| crystal | symmetry | method | remark | result |
|---|---|---|---|---|
| cesium potassium iodide (CsKI2) | P4/mmm, #123 | r2SCAN+rVV10 | - | unit cell volume (4 atoms) 169.4 Å³ |
| indium aluminum antimonide (InAl4Sb5) | I-4, #82 | r²SCAN | - | unit cell volume 609.6 Å³; number of atoms in the cell 20 |
| TiHf2SiO8 | Pm | GGA-PBEsol | - | unit cell volume (Z = 1) 128.6 Å³; volume per atom 10.71 Å³ |
| C6H3FeN2O5 | C2/c, #15 | r2SCAN+rVV10 | - | unit cell volume 1364 Å³; number of formula units Z 8 |
| rubidium cesium mercury phosphide (Rb2Cs2HgP2) | R-3m, #166 | BLYP | - | unit cell volume (hexagonal axes) 970.6 Å³; number of formula units Z 3 |
| CoSc2CGe | C2/m, #12 | HSE | - | unit cell volume (20 atoms) 281.2 Å³; volume per atom 14.06 Å³ |
| strontium cobalt oxide (Sr2Co2O5) | Ima2, #46 | optB86b-vdW | - | unit cell volume 464.8 Å³; number of formula units Z 4 |
| Li4GeO4 | Cmcm | MACE-MPA-0 (machine-learned potential) | - | unit cell volume (Z = 4) 364.2 Å³ |
| strontium niobium oxide (Sr4Nb5O15) | C2/m, #12 | r²SCAN | - | unit cell volume (48 atoms) 642.7 Å³ |
| ZnK2RbCsAs2 | R3m, #160 | r²SCAN | - | unit cell volume (hexagonal axes) 846.2 Å³; number of formula units Z 3 |
| intermetallic YIrGa4 | Cmcm, #63 | r²SCAN | - | unit cell volume (Z = 4) 430.3 Å³ |
| lithium scandium beryllium phosphide (LiSc2Be6P6) | P-31m, #162 | r²SCAN | - | unit cell volume 211.3 Å³; number of atoms in the cell 15; volume per atom 14.09 Å³ |
| mercury arsenide (HgAs2) | P-3m1, #164 | GGA-PBEsol | - | unit cell volume 67.06 Å³; number of formula units Z 1 |
| cesium tin iodide (CsSnI3) | Pnma, #62 | LAK | it relaxed far from the starting structure | unit cell volume (Z = 4) 974.8 Å³ |
| Ta3CN2 | Ama2, #40 | PET-OMat-S (machine-learned potential) | - | unit cell volume (24 atoms) 281.9 Å³ |
| PtPdMg2Sr2Si4 | C222, #21 | WC | - | unit cell volume (20 atoms) 384.3 Å³ |
| intermetallic Pd2Au6Al | C2/m, #12 | r²SCAN | - | unit cell volume 297.7 Å³; number of atoms in the cell 18; volume per atom 16.54 Å³ |
| intermetallic Ag3Pt2Cu3 | C2/m, #12 | GGA-PBEsol | - | unit cell volume (Z = 2) 231.2 Å³ |
| AlIn2P2As | P3m1, #156 | r²SCAN | - | unit cell volume 296.7 Å³; number of formula units Z 2 |
| copper nickel oxide (CuNiO2) | Pmmm, #47 | SevenNet-0 (machine-learned potential) | - | unit cell volume 36.86 Å³; number of formula units Z 1 |
| intermetallic Co3Ni4Cu3 | P3m1, #156 | GGA-PBEsol | - | unit cell volume (10 atoms) 106.6 Å³; volume per atom 10.66 Å³ |
| niobium monocarbide (NbC) | P6_3mc, #186 | GGA-PBEsol | - | unit cell volume (Z = 6) 149.2 Å³ |
| SrSiVSbO8 | P3, #143 | r²SCAN | - | unit cell volume 157.0 Å³; number of formula units Z 1; volume per atom 13.08 Å³ |
| strontium niobium oxide (SrNbO3) | R-3m, #166 | optPBE-vdW | - | unit cell volume (hexagonal axes, Z = 3) 201.9 Å³ |
| potassium gallium tin selenide (KGaSnSe4) | I222, #23 | rVV10 | - | unit cell volume 438.3 Å³; number of formula units Z 2 |
| rubidium potassium sulfide (RbKS5) | Cm, #8 | MACE-MPA-0 (machine-learned potential) | - | unit cell volume 465.7 Å³; number of formula units Z 2 |
| Co7O12As2 | Imma, #74 | r2SCAN+U | - | unit cell volume 899.6 Å³; number of formula units Z 4 |
| NbWRuCu | Pmm2 | r²SCAN | - | unit cell volume 58.87 Å³; number of atoms in the cell 4; volume per atom 14.72 Å³ |
| Zn4S2SeTe | Amm2 | WC | - | unit cell volume 352.6 Å³; number of formula units Z 2; volume per atom 22.04 Å³ |
| strontium platinum nitride (SrPtN) | P4/mmm, #123 | GGA-PBE | - | unit cell volume 58.17 Å³; number of formula units Z 1; volume per atom 19.39 Å³ |
| Zn2Si2C3 | R3m, #160 | GGA-PBE | - | unit cell volume (hexagonal axes, 21 atoms) 240.8 Å³ |
| Sn4SeSTe2 | Pm | GGA-PBEsol | - | unit cell volume 226.1 Å³; number of atoms in the cell 8 |